compound, space group, system, theory, result
Sr3Ir2In3, Cmcm, -, DFT (r2SCAN), compression modulus 52 GPa
Ca2AlMoO6, P21/c, -, r2SCAN+U, averaged Ca self-IFC 121 N/m; averaged Al self-IFC 278 N/m; averaged Mo self-IFC 553 N/m; averaged O self-IFC 213 N/m
PtIn, C2/m, -, DFT (r2SCAN), rms atomic displacement of platinum per Cartesian direction at 0 K 0.033 angstrom; rms atomic displacement of indium per Cartesian direction at 0 K 0.037 angstrom
Ca2AlO3Cl, P4/nmm, -, r2SCAN+rVV10, magnitude of e²qQ/h at the Cl site 0.671 MHz; frequency of the uppermost Cl NQR line 0.335 MHz
La2Rh4CuGa3, P-4m2, -, DFT (r2SCAN), intraband plasma frequency 3.05 eV; rms electron group velocity at EF 3.75 ×10⁵ m/s; ρλ 21.4 ×10⁻¹⁶ Ω m²; lowest Drude plasma frequency 2.01 eV; maximum plasma frequency 3.45 eV; ρ × λ (best axis) 16.8 ×10⁻¹⁶ Ω m²
LaPt2Zn, R-3m, -, DFT (r2SCAN), L* (CIELAB colour) 77; CIELAB red-green coordinate a* 3; colour coordinate b* -3; CIELAB chroma C* 5
As2O5, P63/mmc, -, SOGGA11, orientationally averaged effective hole mass (harmonic average) 2.041 m_0
ZrPd2Ag, I4/mmm, -, DFT-PBEsol, elastic-constant Debye temperature TD 338.4 K
Y2Zn3, Cmcm, (170) surface, DFT (r2SCAN), specific surface energy 1.1 J/m2
CdFe2O(PO4)2, Pnma, -, r2SCAN+U, compression modulus 98 GPa
LaRh6Sn3Si, P-6m2, -, DFT (r2SCAN), real part of the dielectric function at 633 nm 1.0; imaginary part of the dielectric function at 633 nm 20
ordered Mg0.5Zn0.5Te, Cm, -, r2SCAN+rVV10, electron effective mass along b 0.17 m_0; effective mass mn* for electrons 14° away from the a axis 0.18 m_0; electron effective mass at 14° from the normal to the ab plane 0.25 m_0
NbS3-I, P-1, -, r2SCAN+rVV10, stiffness coefficient c45 -0.2 GPa; stiffness coefficient c46 1.5 GPa; stiffness coefficient c56 0.1 GPa
Ti8CN4, R-3m, "neutral missing nitrogen atom (site 2 of 2), 26-site supercell", hybrid DFT (HSE06), mean density of states in a window of roughly ±0.4 eV centred on EF 0.422 states/eV per atom
Au5Tl, Cmmm, -, DFT (LDA), mean atomic volume 18 Å³/atom
GdOs2CP, Cmcm, -, DFT (r2SCAN), maximum phonon wavenumber 972 cm⁻¹; average phonon wavenumber 265 cm⁻¹; Debye temperature ΘD based on the mean phonon frequency ⟨ω⟩ 508 K; max. phononic bandgap width 455 cm⁻¹; ZPVE 49.3 meV/atom; specific heat at constant volume at 298 K 0.182 kJ/(kg K)